When rhombohedral CdRb4As2 in R-3m is calculated with HSE06, the C13 is 6.33 GPa, the C33 is 32.81 GPa, the C44 is 4.24 GPa, the isotropic Poisson ratio (VRH) is 0.293, the v_L (polycrystal) is 2.612 km/s and the transverse elastic wave velocity in the polycrystal is 1.412 km/s.
When tetragonal ordered Ga2CS0.5Se0.5 in I-4 is calculated with PBEsol, the C13 is 85.90 GPa, the C33 is 160.9 GPa, the C44 is 81.93 GPa, the isotropic Poisson ratio (VRH) is 0.270, the v_L (polycrystal) is 6.096 km/s and the transverse elastic wave velocity in the polycrystal is 3.420 km/s.
When tetragonal GaNi2V in P4/mmm is calculated with PBEsol, the C13 is 180.3 GPa, the C33 is 249.0 GPa, the C44 is 128.5 GPa, the direction-averaged Drude plasma frequency is 5.515 eV, the bare in-plane plasma frequency ω_p,ab is 5.442 eV and the ω_p ∥ c is 5.659 eV.
When tetragonal AlIn2Zr in I4/mmm is calculated with PBEsol, the C13 is 48.04 GPa, the C33 is 171.0 GPa, the C44 is 68.24 GPa, the direction-averaged Drude plasma frequency is 4.545 eV, the bare in-plane plasma frequency ω_p,ab is 4.669 eV and the ω_p ∥ c is 4.287 eV.
We ran PBEsol on tetragonal AlO in P4_12_12 and found that its C13 is 78.46 GPa, its C33 is 207.8 GPa, its C44 is 45.58 GPa and its isotropic Poisson ratio (VRH) is 0.332.
We ran PBEsol on rhombohedral CuNiRu2 in R-3m and found that its C13 is 145.5 GPa, its C33 is 448.3 GPa, its C44 is 107.3 GPa, its isotropic Poisson ratio (VRH) is 0.311, its v_L (polycrystal) is 6.156 km/s and its transverse elastic wave velocity in the polycrystal is 3.222 km/s.
When paraelectric SbSI in Pnma is calculated with rev-vdW-DF2, the C13 is 9.5 GPa.
When hexagonal VNbLi2S4 in P-6m2 is calculated with LDA, the C13 is 44.64 GPa, the C33 is 147.0 GPa, the C44 is 59.06 GPa, the isotropic Poisson ratio (VRH) is 0.212, the v_L (polycrystal) is 6.658 km/s and the transverse elastic wave velocity in the polycrystal is 4.023 km/s.